hybrid DFT (HSE06) run on Ge3Te2Se (P3m1) finished: HSE06 Fermi surface complexity factor for electrons = 6.1, smallest principal electron effective mass (HSE06) = 0.11 m_e, HSE06 electron effective mass along the heaviest direction = 0.30 m_e, minimum vertical separation between the two lowest conduction bands near the CBM (HSE06) = 0.26 eV, assured n-type complexity factor calculated with the HSE06 hybrid functional = 6.1, assured HSE06 electron DOS effective mass = 0.63 m_e